DFT results

CuBS2 in C222 by r2SCAN meta-GGA => shear modulus 69 GPa, Young's modulus 174 GPa
FeMgGe in P4/nmm, #129 by r2SCAN meta-GGA => shear modulus 46 GPa, Young's modulus 118 GPa
Ti4Lu3LaO14 in R32, #155 by DFT (PBEsol) => shear modulus 70 GPa, Young's modulus 180 GPa
Si3C13 in P2, #3 by r2SCAN+rVV10 => shear modulus 139 GPa, Young's modulus 345 GPa
Au3Pd2Mg3 in Pmmm, #47 by r2SCAN meta-GGA => shear modulus 39.6 GPa, Young's modulus 107 GPa, Poisson ratio 0.35, density 11.1 g/cm³, hydrostatic bulk modulus 116 GPa, universal anisotropy index 1.0
Ni5YP2 in Immm, #71 by r2SCAN meta-GGA => shear modulus 77.7 GPa, Young's modulus 203 GPa, Poisson ratio 0.31, density 7.24 g/cm³, hydrostatic bulk modulus 176 GPa
LaAsSe in Pnma, #62 by r2SCAN meta-GGA => shear modulus 41 GPa, Young's modulus 103 GPa
InAg2Sr2 in C2/c, #15 by r2SCAN meta-GGA => shear modulus 16.4 GPa, Young's modulus 43.4 GPa, Poisson ratio 0.32, density 5.93 g/cm³, hydrostatic bulk modulus 39.8 GPa, universal anisotropy index 0.23
FeCu5Y2Ba4O14 in Cmmm, #65 by r2SCAN+U => shear modulus 64.8 GPa, Young's modulus 166 GPa, Poisson ratio 0.28, density 6.35 g/cm³, hydrostatic bulk modulus 117 GPa, universal anisotropy index 0.55
tetragonal Fe2B in I4/mcm, #140 by r2SCAN meta-GGA => shear modulus 138 GPa
Ag3Pd2Ba in P6/mmm, #191 by r2SCAN meta-GGA => shear modulus 33.2 GPa, Young's modulus 87.8 GPa, Poisson ratio 0.32, density 8.87 g/cm³, hydrostatic bulk modulus 81.5 GPa, universal anisotropy index 0.18
Mg2Ag2TeO6 in C2/m, #12 by r2SCAN meta-GGA => shear modulus 30.3 GPa, Young's modulus 81.1 GPa, Poisson ratio 0.34, density 5.34 g/cm³, hydrostatic bulk modulus 78.5 GPa, universal anisotropy index 16
VTi5C3 in C2/m, #12 by r2SCAN meta-GGA => shear modulus 50 GPa, Young's modulus 135 GPa
Al4NiCe in Cmcm, #63 by r2SCAN meta-GGA => shear modulus 69.1 GPa, Young's modulus 164 GPa, Poisson ratio 0.19, density 4.80 g/cm³, hydrostatic bulk modulus 87.4 GPa, universal anisotropy index 0.19
Sc6RuPt5 in Cmmm by r2SCAN meta-GGA => shear modulus 34.6 GPa, Young's modulus 96.4 GPa, Poisson ratio 0.39, density 10.7 g/cm³, hydrostatic bulk modulus 152 GPa, universal anisotropy index 2.7
B82-AlZr2 in P63/mmc, #194 by r2SCAN meta-GGA => shear modulus 58.6 GPa, Young's modulus 149 GPa, Poisson ratio 0.27, density 5.64 g/cm³, hydrostatic bulk modulus 107 GPa, universal anisotropy index 0.22 [lab value: AlZr2 (phase not stated): density = 5.654 g/cm³ (X-ray density)]
MoCs2Cl6 in Fm-3m, #225 by r2SCAN+U+rVV10 => shear modulus 6 GPa, Young's modulus 16 GPa
SnCrIn34Mg4N40 in Pm, #6 by r2SCAN meta-GGA => shear modulus 54 GPa, Young's modulus 144 GPa
TbRh3B in Pm-3m by r2SCAN meta-GGA => shear modulus 92.7 GPa, Young's modulus 240 GPa, Poisson ratio 0.30, density 10.9 g/cm³, hydrostatic bulk modulus 195 GPa, universal anisotropy index 0.32
Cu4La3Ge2 in C2/m, #12 by r2SCAN meta-GGA => shear modulus 35.0 GPa, Young's modulus 91.4 GPa, Poisson ratio 0.31, density 6.95 g/cm³, hydrostatic bulk modulus 77.0 GPa, universal anisotropy index 0.26
C20H20Cl4I2N4 in P-1, #2 by r2SCAN+rVV10 => shear modulus 4.2 GPa, Young's modulus 11.4 GPa, Poisson ratio 0.35, density 2.08 g/cm³, hydrostatic bulk modulus 11.9 GPa, universal anisotropy index 6.4
CH3O7PrS in P43 by r2SCAN+rVV10 => shear modulus 24.7 GPa, Young's modulus 62.9 GPa, Poisson ratio 0.27, density 3.59 g/cm³, hydrostatic bulk modulus 45.8 GPa, universal anisotropy index 1.3
C12H10Cl2Cu2N2 in P21/c, #14 by r2SCAN+rVV10 => shear modulus 5.9 GPa, Young's modulus 15.9 GPa, Poisson ratio 0.36, density 2.19 g/cm³, hydrostatic bulk modulus 17.9 GPa, universal anisotropy index 2.7
HfMoSn in I4mm by r2SCAN meta-GGA => shear modulus 86.2 GPa, Young's modulus 218 GPa, Poisson ratio 0.27, density 11.3 g/cm³, hydrostatic bulk modulus 156 GPa, universal anisotropy index 0.08
Y3Rh2Si4 in C2/m by r2SCAN meta-GGA => shear modulus 64.7 GPa, Young's modulus 164 GPa, Poisson ratio 0.26, density 5.77 g/cm³, hydrostatic bulk modulus 115 GPa, universal anisotropy index 0.66
CuNi3Y4 in Pmm2, #25 by r2SCAN meta-GGA => shear modulus 22.0 GPa, Young's modulus 60.3 GPa, Poisson ratio 0.37, density 6.06 g/cm³, hydrostatic bulk modulus 76.5 GPa, universal anisotropy index 0.75
Ru2Zr3Sc2 in C2/m, #12 by r2SCAN meta-GGA => shear modulus 33.8 GPa, Young's modulus 91.2 GPa, Poisson ratio 0.35, density 6.46 g/cm³, hydrostatic bulk modulus 100 GPa, universal anisotropy index 0.75
MgMoO4 in C2/c by r2SCAN+rVV10 => shear modulus 46.1 GPa, Young's modulus 111 GPa, Poisson ratio 0.21, density 4.39 g/cm³, hydrostatic bulk modulus 41.0 GPa, universal anisotropy index 2.8
SnIn15O24 in C2, #5 by r2SCAN meta-GGA => shear modulus 62.1 GPa, Young's modulus 166 GPa, Poisson ratio 0.33, density 7.01 g/cm³, hydrostatic bulk modulus 167 GPa, universal anisotropy index 0.00
CdHgMg2S4 in I-42m, #121 by r2SCAN meta-GGA => shear modulus 18 GPa, Young's modulus 49 GPa
SrRhSn2 in Cmcm by r2SCAN meta-GGA => shear modulus 24.1 GPa, Young's modulus 65.0 GPa, Poisson ratio 0.35, density 6.90 g/cm³, hydrostatic bulk modulus 68.9 GPa, universal anisotropy index 0.43
Ti5HfN5 in Cm, #8 by r2SCAN meta-GGA => shear modulus 153 GPa, Young's modulus 378 GPa